Simulation summary

r2SCAN predicts that BeCu/c-BN (110) has an interfacial energy of 3.09 J/m^2.
r2SCAN predicts that VGe$_2$/BP (001) has an interfacial energy of 1.56 J/m^2.
r2SCAN gives Rh$_2$Si/Si (100), with interfacial O an interfacial energy of -0.25 J/m^2.
r2SCAN gives NiBi$_2$/4H-SiC (0001) an interfacial energy of 1.11 J/m^2.
r2SCAN predicts that Cd/AlN (10$\bar{1}$0) has an interfacial energy of 1.83 J/m^2.
r2SCAN gives HfSi/Si (111), with interfacial H an interfacial energy of 1.06 J/m^2.
r2SCAN predicts that Nb on O-terminated diamond(001) has an interfacial energy of -4.80 J/m^2.
r2SCAN predicts that NiBi$_2$/CdSe (0001) has an interfacial energy of 0.47 J/m^2.
r2SCAN predicts that Ga/In$_2$AsP (001) has an interfacial energy of 0.28 J/m^2.
r2SCAN gives Ni$_2$B/AlGaN$_2$ (0001) an interfacial energy of 2.02 J/m^2.
r2SCAN predicts that Re$_2$P/Ga$_2$AsSb (001) has an interfacial energy of 1.34 J/m^2.
r2SCAN gives NiGe/Cd$_2$SeTe (001) an interfacial energy of 1.20 J/m^2.
r2SCAN predicts that Au$_3$Zn/ZnO (0001) has an interfacial energy of 1.07 J/m^2.
r2SCAN predicts that IrTe$_2$/β-Ga$_2$O$_3$ (100) has an interfacial energy of 1.07 J/m^2.
r2SCAN gives Re/Ge (100) an interfacial energy of 1.55 J/m^2.
r2SCAN predicts that Al/InP (110) has an interfacial energy of 0.41 J/m^2.
r2SCAN predicts that ScAs/GaN (10$\bar{1}$0) has an interfacial energy of 1.30 J/m^2.
r2SCAN gives Ni$_2$Si/Ga$_2$AsSb (110) an interfacial energy of 1.18 J/m^2.
r2SCAN gives Cu$_2$As/4H-SiC (0001) an interfacial energy of 1.50 J/m^2.
r2SCAN gives Zr/BeTe (001) an interfacial energy of -0.39 J/m^2.
r2SCAN predicts that Ru$_2$Si/AlN (0001) has an interfacial energy of 2.39 J/m^2.
r2SCAN predicts that NbPtSi on β-Ga2O3(100) has an interfacial energy of 0.43 J/m^2.
r2SCAN gives LaSe on 3C-SiC(001) an interfacial energy of 1.67 J/m^2.
r2SCAN predicts that TiSi/Si (100), with interfacial S has an interfacial energy of 1.31 J/m^2.
r2SCAN gives TiB$_2$/Ge (100) an interfacial energy of 2.42 J/m^2.
r2SCAN gives V$_3$Si/AlP (110) an interfacial energy of 0.76 J/m^2.
r2SCAN gives PdCoO$_2$/Si (110) an interfacial energy of -5.24 J/m^2.
r2SCAN gives Y on GaP(110) an interfacial energy of -3.47 J/m^2.
r2SCAN gives Gd/GaAs (100) an interfacial energy of -3.55 J/m^2.
r2SCAN predicts that Ru/InGaAs$_2$ (110) has an interfacial energy of 1.05 J/m^2.
r2SCAN predicts that La on β-Ga2O3(100) has an interfacial energy of -9.27 J/m^2.
r2SCAN predicts that VSi$_2$/AlSb (001) has an interfacial energy of 1.79 J/m^2.